| crystal | symmetry | case | method | remark | net spin moment of the cell [μB] | largest spin moment on one atom [μB] |
|---|---|---|---|---|---|---|
| ordered Mg₀.₂₅Zn₀.₇₅O | I4̄2m | Ni substitutional on Zn (site 1 of 2), 1 in 12 | DFT-PBEsol | - | 2.074 | 1.477 |
| ordered Al₀.₅Ga₀.₅F₃ | R3̄ | neutral interstitial Ga, 32-atom cell | WC | doubtful | 0.008 | 0.000 |